Crystal	Symmetry	System	Method	Remark	Result
LaOs2Al2B	P4/mmm, #123	-	DFT (PBEsol)	-	minimum optical phonon frequency ω_min at the Γ point (imaginary modes negative) 78.36 1/cm; phonon-induced electrical resistivity parallel to the basal plane at room temperature 37.36 μΩ-cm; e-ph resistivity at room temperature (I ∥ c) 24.70 μΩ-cm; electron-phonon coupling constant λ 0.211; electron mean free path λ (300 K) 9.088 nm
cubic diamond (C)	-	Na(i) defect	r2SCAN with HSE06 band edges	further charges may be stable	full width at half maximum of the emission band at room temperature for hole capture at charge 0 0.69 eV
InAl4As2Sb3	Cm	-2% uniaxial strain along [010]	hybrid DFT (HSE06)	-	unit-cell parameter a 14.15 Å; b-axis length 4.188 Å; unit-cell parameter c 10.52 Å; mass density 4.496 g/cm^3; average nearest-neighbour interatomic distance 2.561 Å; shortest bond length from In to its first coordination sphere 2.759 Å
ZrMn2Al10	Cmcm	-	DFT (r2SCAN)	-	relative change in magnetic moment per unit volumetric strain, (dM/M)/(dV/V) 2.90; K 98.3 GPa
CaGa2GeO6	C2/c	-	DFT (r2SCAN)	-	hole effective mass along a direction 23° from [101] 5.5 mₑ; hole effective mass along a direction 2° from [10−1] 13 mₑ; hole eff. mass (b direction) 34 mₑ
Ir2CuSn4	R-3m, #166	-	DFT (r2SCAN)	-	bare Drude plasma energy 5.57 eV; minimum principal-axis bare plasma energy ħω_p,min 3.86 eV; lowest plasmon energy ħω_pl 15.58 eV; plasmonic FOM (−Re ε/Im ε) at 633 nm 0.05; absorptance averaged over the solar spectrum in the opaque limit 40 %; daylight transmission at 10 nm thickness 27 %
Ba2SrIr	Immm, #71	-	r2SCAN+rVV10	-	formation enthalpy -0.17 eV per atom
ZrFeIn5	P4/mmm, #123	-	DFT (r2SCAN)	-	relative change in magnetic moment per unit volumetric strain, (dM/M)/(dV/V) 1.10; K 79.4 GPa
Hf3Sn	Pm-3n, #223	lattice fixed to that of Nb3Sn	PET-MAD-S 1.6 (machine-learned potential)	-	bulk modulus 172 GPa
TiPtO4	Immm, #71	-	SevenNet-l3i5 (machine-learned potential)	-	highest Gamma-point phonon wavenumber of the calculated cell 742.7 1/cm; relative energy E_rel (reference: P2/m ordering) 22.89 meV atom⁻¹
Tl4As	P4/nbm	-	r2SCAN+rVV10	-	plasma frequency 3.70 eV; v_F,rms 6.46 ×10⁵ m/s; bulk resistivity × electron mean free path 25.0 ×10⁻¹⁶ Ω m²; minimum plasma energy ħω_p 3.03 eV; highest plasma frequency ω_p in any direction 4.00 eV; ρλ along the most favorable axis 21.9 ×10⁻¹⁶ Ω m²
FrLuTe4	P4/nbm	-	r2SCAN+rVV10	-	formation enthalpy -1.03 eV per atom
SrLaCu2Sn12	I4/mmm	-	DFT (r2SCAN)	-	mass density 6.637 g/cm^3; average nearest-neighbour interatomic distance 2.957 Å; unit-cell parameter a 6.525 Å; unit-cell parameter c 20.89 Å; average of the 5 shortest interatomic distances from the Sn site 3.052 Å
La3Tl5	Cmcm, #63	-	DFT (r2SCAN)	metallic, and in good metals electrons carry most of the heat	K/G 2.44; longitudinal acoustic velocity 2.89 km/s; sound velocity v_T (shear mode) 1.49 km/s; mean sound speed 1.66 km/s; θ_D 159 K; amorphous limit of the lattice thermal conductivity 0.34 W/m-K
ordered ZnS0.75Te0.25	R3m, #160	-1.5% strain applied along the [0001] axis	hybrid DFT (HSE06)	-	minimum optical phonon frequency ω_min at the Γ point (imaginary modes negative) 42.14 1/cm
Y3NbO7	Cmcm, #63	ε_biax = +1.6% in the (001) plane	DFT (PBEsol)	-	hole effective mass (harmonic mean over directions) 2.005 mₑ; elastic strain energy 5.619 meV atom⁻¹; mean biaxial stress (tension positive) 4.280 GPa